DFT results

1. Nb3Si2 (P4/mbm): r2SCAN+rVV10 energy of formation -0.7 eV per atom
2. Ag6O (P-3m1): r2SCAN+rVV10 energy of formation 0.0 eV per atom
3. As2CaCu2Mg (P-3m1): HSE calculated least direct gap 0.85 eV
4. blue gold (AuIn2), +1.6% biaxial strain in the (001) plane, other dimensions held: GGA-PBEsol density of states within about 0.2 eV of the Fermi level 0.349 states/eV per atom, mean Fermi velocity 11.49 10⁵ m/s, Drude plasma energy (mean over directions) 7.217 eV, Drude plasma energy (in the basal plane) 7.250 eV, Drude plasma energy (along c) 7.151 eV, resistivity times mean free path, ρλ (mean over directions) 11.61 10⁻¹⁶ Ω m²
5. CaCoGe (P4/nmm): r²SCAN density 4.98 g/cm³, energy above competing phases 73 meV/atom, cohesive energy 3.99 eV/atom, states at Fermi level 0.49 per eV per atom
6. clausthalite (lead monoselenide), (001) facet, 12.2 Å film: HSE03 calculated band gap 1.2 eV [lab value: bulk PbSe (NaCl type, Fm-3m): band gap 0.26 eV (at L)]
7. As2Ba4O6Zn5 (I4/mmm): HSE calculated band gap 0.0 eV
8. barium aluminum tantalate (Ba2AlTaO6) (Fm-3m): G₀W₀@r2SCAN calculated excess of the least direct gap over the band gap by G0W0, before the exciton 0.00 eV